With GGA-PBEsol, we obtain for PdRu3Zr8 [No. 123] a DOS within ~0.4 eV of E_F of 0.863 states/eV per atom, a G_H of 62.84 GPa, a Young's modulus (Voigt–Reuss–Hill average) of 164.8 GPa, an elastic stiffness constant C11 of 256.2 GPa, an elastic stiffness constant C12 of 99.78 GPa and an elastic stiffness constant C13 of 104.8 GPa.

With r2SCAN+SOC, we obtain for a neutral Ti-site vacancy (V_{Ti}) (site 3 of 3) in TaTi7C4 [No. 160] (24-atom cell) a DOS within ~0.4 eV of E_F of 0.556 states/eV per atom.

With r²SCAN, we obtain for a substitutional Hf impurity at the Zr site (Hf_{Zr}) in CrTi3Zr2N6 [No. 2] (1 in 4) a DOS within ~0.4 eV of E_F of 0.383 states/eV per atom, a spin polarisation of the electronic states near the Fermi level of -11.18 %, a net spin magnetization integrated over the cell of 3.65 Bohr magnetons and a largest atomic spin magnetic moment of 2.310 Bohr magnetons.

Calculations on In5ZnRh4La2 [No. 65] with SG4 (remark: doubtful) yield a DOS within ~0.4 eV of E_F of 0.680 states/eV per atom.

Calculations on NiZr2Si [No. 59] with vdW-DF2 yield a DOS within ~0.4 eV of E_F of 0.943 states/eV per atom.

Calculations on TaNb11 [No. 65] (at 3 GPa) with OFR2 yield a DOS within ~0.4 eV of E_F of 1.415 states/eV per atom.

Calculations on Ti8C2N3 [No. 12] (+1.5% biaxial strain in the (001) plane, other dimensions held) with r²SCAN yield a DOS within ~0.4 eV of E_F of 0.527 states/eV per atom, an elastic strain energy of 7.455 meV atom⁻¹ and an average in-plane normal stress (+ tensile, − compressive) of 6.712 GPa.

With HSE, we obtain for Mo2W3Ta2 [No. 12] a DOS within ~0.4 eV of E_F of 0.430 states/eV per atom.

Calculations on CoFe6Si7 [No. 123] with MS-PBEl yield a DOS within ~0.4 eV of E_F of 0.300 states/eV per atom, a spin polarisation of the electronic states near the Fermi level of 16.85 % and a largest atomic spin magnetic moment of 0.887 Bohr magnetons.

Calculations on Ni2VHfGe2 [No. 25] (2 + 2 superlattice) with GGA-PBEsol yield a DOS within ~0.4 eV of E_F of 0.760 states/eV per atom, a spin polarisation of the electronic states near the Fermi level of 6.48 % and a largest atomic spin magnetic moment of 0.272 Bohr magnetons.

Calculations on a substitutional Ni impurity at the Ir site (Ni_{Ir}) (site 1 of 3) in CoIr4Y2Si3 [No. 115] (1 in 16) with HSE yield a DOS within ~0.4 eV of E_F of 0.391 states/eV per atom, a spin polarisation of the electronic states near the Fermi level of -3.56 %, a net spin magnetization integrated over the cell of 8.61 Bohr magnetons and a largest atomic spin magnetic moment of 2.225 Bohr magnetons.

Calculations on a neutral Mo-site vacancy (V_{Mo}) (site 2 of 2) in MoN [No. 194] (32-atom cell) with MS2 yield a DOS within ~0.4 eV of E_F of 0.382 states/eV per atom.

Calculations on a substitutional Cl impurity at the P site (Cl_{P}) in Pt5TiP [No. 123] (1 in 4) with r²SCAN yield a DOS within ~0.4 eV of E_F of 0.479 states/eV per atom.

With r2SCAN+SOC, we obtain for a neutral Sr interstitial in Sr2AuAl7 [P4mm] (40-atom cell) a DOS within ~0.4 eV of E_F of 0.279 states/eV per atom.

With WC, we obtain for Pt2VHf [No. 74] a DOS within ~0.4 eV of E_F of 0.756 states/eV per atom.

With SCAN, we obtain for Cr2LuYO8 [No. 119] (no spin) a DOS within ~0.4 eV of E_F of 0.792 states/eV per atom.

Calculations on a neutral Pt-on-S antisite in La6PtSe3S2 [P-1] (36-atom cell) with HSE yield a DOS within ~0.4 eV of E_F of 0.501 states/eV per atom.

Calculations on Hf2Y4As5P [No. 8] (+2.4% uniaxial strain along [010]) with BEEF-vdW yield a DOS within ~0.4 eV of E_F of 0.295 states/eV per atom.

Calculations on ZrTi2SnTe8 [P2] with DFT-LDA yield a DOS within ~0.4 eV of E_F of 0.494 states/eV per atom.

Calculations on AlCo2Si [No. 225] (no spin) with GGA-PBEsol yield a DOS within ~0.4 eV of E_F of 0.765 states/eV per atom and an energy relative to the ferromagnetically initialized state of 31.16 meV per Co atom.

With GGA-PBEsol, we obtain for a substitutional Lu impurity at the Y site (Lu_{Y}) (site 2 of 2) in Y4SrSe5 [No. 166] (6.25% Lu) a DOS within ~0.4 eV of E_F of 0.407 states/eV per atom.

With GGA-PBEsol, we obtain for Fe4MnSc [No. 216] a DOS within ~0.4 eV of E_F of 1.039 states/eV per atom, a spin polarisation of the electronic states near the Fermi level of 29.26 %, a G_H of 84.72 GPa, a Young's modulus (Voigt–Reuss–Hill average) of 218.6 GPa, an elastic stiffness constant C11 of 266.8 GPa and an elastic stiffness constant C12 of 127.0 GPa.

Calculations on Ni3CdO4 [No. 223] with revTPSS yield a DOS within ~0.4 eV of E_F of 0.368 states/eV per atom.

Calculations on Al3Ni2Ta [No. 123] with GGA-PBEsol yield a DOS within ~0.4 eV of E_F of 0.417 states/eV per atom.